{"formula": "RhSi₃P₃", "sg": "P2₁, #4", "xc": "DFT-r2SCAN", "static dielectric constant": 17.6}
{"formula": "orthorhombic magnesium germanium nitride", "xc": "DFT-PBEsol", "static dielectric constant": 9.3}
{"formula": "Sr₂ZnHfS₅", "sg": "Cmc2₁, #36", "xc": "DFT-r2SCAN", "static dielectric constant": 21.6}
{"formula": "Li2ZnGeTe4", "sg": "I-42m", "xc": "DFT-r2SCAN", "remark": "doubtful", "static dielectric constant": 9.6}
{"formula": "strontium orthogermanate", "sg": "Ama2, #40", "xc": "DFT-r2SCAN", "static dielectric constant": 12.7}
{"formula": "Ca2LaNbO6", "sg": "R3", "case": "+2% biaxial strain in the (0001) plane", "measured": "unstrained Ca2LaNbO6 (P21/c): static permittivity 20.6 (ceramic, at 9.4 GHz)", "xc": "DFT-r2SCAN", "static dielectric constant": 23.4}
{"formula": "Na₃CaYS₄", "sg": "P-43m, #215", "case": "on the lattice of Na3CaYSe4", "xc": "DFT-PBEsol", "static dielectric constant": 10.2}
{"formula": "Y₂GeRuO₈", "sg": "C2, #5", "xc": "r²SCAN and HSE06", "static dielectric constant": 36.1}
{"formula": "Ca₅Al₂Si₃O₁₄", "sg": "C2/c, #15", "xc": "DFT-r2SCAN", "static dielectric constant": 15.4}
{"formula": "PdPt₃S₈", "sg": "R-3m, #166", "xc": "r²SCAN and r²SCAN+rVV10", "static dielectric constant": 13.8}
{"formula": "GdCuS₂", "sg": "P2₁/c, #14", "xc": "r²SCAN and HSE06", "static dielectric constant": 17.5}
{"formula": "Ba2Y3Si2O8F5", "sg": "Pba2", "xc": "DFT-r2SCAN", "static dielectric constant": 10.7}